Calculated properties

Crystal, Symmetry, Theory, Result
K₂PbSnAs₂, P3m1, rev-vdW-DF2, hole mass (harmonic mean over directions) 0.321 m_e
Sr₄CuAuSb₂, P4/mmm, r2SCAN, hole mass (harmonic mean over directions) 0.095 m_e; shear modulus (Hill average) 23.66 GPa; Young's modulus (Hill average) 59.04 GPa; elastic constant C11 69.45 GPa; elastic constant C12 31.42 GPa